First-principles data

Formula  Symmetry  System  Functional  Remark  Result  measured
HgCd3Te4  I-42m  (110) surface, ending in Cd2Te2 over HgCdTe2, from the bulk band edges  HSE06  -  surface ionization potential (IP) 5.57 eV  -
AlPt₄Ca₂Ge₃  P4̄m2, No. 115  -  r²SCAN  -  CIE L* 81; CIELAB a* 1; b* 10; C* (CIELAB color) 10  -
V₂Ca₂O₇  C2/m, No. 12  -  PBEsol  -  minimum optical phonon frequency ω_min at the Γ point (imaginary modes negative) 117.7 cm-1; orientationally averaged electronic relative permittivity ε_r,∞ 3.772; orientation-averaged phonon thermal conductivity at 300 K 3.784 W/(m·K); orientation-averaged phonon thermal conductivity at 300 K for isotopically pure material 3.792 W/(m·K); directionally averaged long-wavelength refractive index 1.942  -
GaCuPdZr  F4̄3m, No. 216  -  r²SCAN  -  C_abs/V of a small sphere in water (400–700 nm) 14 μm²/μm³; C_abs/V of a small sphere in water (700–1350 nm) 5.2 μm²/μm³  -
stannite HgCu₂GeS₄  I4̄2m, No. 121  Cu-on-Hg antisite defect (CuHg), Δμ at the growth limit of lowest defect ΔH_f  r²SCAN with HSE06 band edges  -  formation energy with the Fermi level at midgap 0.30 eV  -
WTa₂Se₆  C2/m, No. 12  -  r²SCAN+rVV10  -  Im ε_inter at ħω = 0.5 eV 26; Im ε_inter at ħω = 0.75 eV 11; Im ε_inter at ħω = 1 eV 9.0; Im ε_inter at ħω = 1.25 eV 5.7; Im ε_inter at ħω = 1.5 eV 5.6; Im ε_inter at ħω = 2 eV 8.6  -
In₄SbTe₃  I4/mmm, No. 139  -  r²SCAN+rVV10  -  total magnetic moment per atom 0.00 μB per atom  -
beta-Cr₂N  P3̄1m, No. 162  -  TASK  -  computed bandgap 0.00 eV  band gap = 0 eV (metallic, no gap)
amorphous Si2N2O  -  interstitial Cu  HSE06  this method missed its lab check in oxides; a learned potential made the glass; only 2 of 6 sites gave a value  standard deviation over sites of the vertical charge transition level above the VBM, charge +1 to +2 0.26 eV  -
Mg2Zn2S3Se  R3m  -  PBEsol+D3  doubtful: it includes the strain energy of another functional's geometry  formation energy from the elements -1.05 eV atom⁻¹  -
antiperovskite Sr₃SbN  -  CB electrons  HSE06 with spin–orbit coupling  -  thermoelectric power at 600 K and a carrier density of 1e+18 cm⁻³ -494 μV K⁻¹; thermoelectric power at 600 K and a carrier density of 1e+19 cm⁻³ -299 μV K⁻¹; thermoelectric power at 600 K and a carrier density of 1e+20 cm⁻³ -128 μV K⁻¹  -
ThMnRa₃S₆  R3̄c, No. 167  -  r²SCAN+rVV10  -  electric field gradient V_zz at Th -47.1 ×10²¹ V/m²; EFG asymmetry parameter η at the Th site 0.00; modulus of the thorium nuclear quadrupole coupling e²Qq/h 3539 MHz; Th NQR frequency ν_NQR (highest line) 1062 MHz; electric field gradient V_zz at S 1.57 ×10²¹ V/m²; EFG asymmetry parameter η at the S site 0.44  -
In₂Zn₂S₅  R3m, No. 160  -  HSE06  -  computed min. direct gap 0.81 eV  band gap = 2.62 eV (IIIa, 300 K, direct, E perpendicular to c, reflection)
PdSe₂S₄Br₂  P1̄, No. 2  -  r²SCAN with spin–orbit coupling  -  magnitude of the valence-band spin splitting 0.00 meV; valence-band spin-splitting coefficient α 0.00 eV Å; magnitude of the conduction-band spin splitting 0.00 meV; conduction-band spin-splitting coefficient α 0.00 eV Å  -
TiGeO₄  Pmmm, No. 47  Ga dopant on a Ti site (GaTi) (site 1 of 2), 1 out of 8  PBEsol  -  energy of substitution 5.43 eV  -
W₂ScN₄  Pnnm, No. 58  -  isotropic Eliashberg theory in r²SCAN  -  superconducting T_c within the isotropic approximation to Eliashberg theory 10.5 K  -
Ta2Co3Rh3  Pmmm  -  r²SCAN  -  total magnetic moment per atom 0.43 μB per atom  -
marcasite-type RuTe2  Pnnm  -  r²SCAN  -  specific heat c at T = 300 K 0.201 J/(g K)  -
CdBaAsF  P4/nmm, No. 129  -  r²SCAN  -  formation energy from the elements -2.09 eV atom⁻¹  -
AlTaMn₂  Fm3̄m, No. 225  (111) surface plane, Ta-terminated, with Mn beneath  r²SCAN  -  electron work function 3.63 eV  -
Al₉Rh₂Ca  I4₁/amd, No. 141  -  r²SCAN  -  DOS at the Fermi level 0.37 per eV per atom  -
BaMgO2  P4/nmm  Al on Mg's site, in the growth that favours it most  r²SCAN with HSE06 band edges  -  defect formation energy ΔH_D,q (q = +1, E_F = E_V) -3.27 eV; defect formation energy ΔH_D,q (q = 0, E_F = E_V) 0.90 eV  -
C₄H₁₀ClNO₃  P2₁, No. 4  -  r²SCAN+rVV10  -  convex hull distance ΔE_hull 181 meV per atom; cohesive energy 4.17 eV atom⁻¹; D_calc 1.38 g/cm³  -
UCa₂Cs₃Se₆  C2/m, No. 12  -  r²SCAN+rVV10  -  mean atomic volume 32.6 Å³/atom  -